{"formula": "AgO₈W₂Y", "sg": "C2/m", "case": "negative charge carriers (e⁻)", "xc": "HSE06 + spin-orbit coupling", "thermopower S with 1e+18 carriers/cm³ at 900 K [μV/K]": -788, "thermopower S with 1e+19 carriers/cm³ at 900 K [μV/K]": -589, "thermopower S with 1e+20 carriers/cm³ at 900 K [μV/K]": -391, "thermopower S with 1e+21 carriers/cm³ at 900 K [μV/K]": -190}
{"formula": "germanium(IV) sulfide", "sg": "I4̄2d", "case": "negative charge carriers (e⁻)", "xc": "HSE06 + spin-orbit coupling", "thermopower S with 1e+18 carriers/cm³ at 900 K [μV/K]": -756, "thermopower S with 1e+19 carriers/cm³ at 900 K [μV/K]": -557, "thermopower S with 1e+20 carriers/cm³ at 900 K [μV/K]": -362, "thermopower S with 1e+21 carriers/cm³ at 900 K [μV/K]": -188}
{"formula": "Ba₂O₈Sn₃", "sg": "C2/m", "case": "negative charge carriers (e⁻)", "xc": "HSE06 + spin-orbit coupling", "thermopower S with 1e+18 carriers/cm³ at 900 K [μV/K]": -513, "thermopower S with 1e+19 carriers/cm³ at 900 K [μV/K]": -317, "thermopower S with 1e+20 carriers/cm³ at 900 K [μV/K]": -139}
{"formula": "Hf3ZrO8", "sg": "P-1", "case": "holes", "xc": "r²SCAN + spin-orbit coupling", "thermopower S with 1e+18 carriers/cm³ at 900 K [μV/K]": 790, "thermopower S with 1e+19 carriers/cm³ at 900 K [μV/K]": 592, "thermopower S with 1e+20 carriers/cm³ at 900 K [μV/K]": 393, "thermopower S with 1e+21 carriers/cm³ at 900 K [μV/K]": 196}
{"formula": "clausthalite (lead(II) selenide)", "case": "p-type conduction", "xc": "HSE06 + spin-orbit coupling", "thermopower S with 1e+18 carriers/cm³ at 900 K [μV/K]": 15, "thermopower S with 1e+19 carriers/cm³ at 900 K [μV/K]": 154, "thermopower S with 1e+20 carriers/cm³ at 900 K [μV/K]": 187, "thermopower S with 1e+21 carriers/cm³ at 900 K [μV/K]": 118}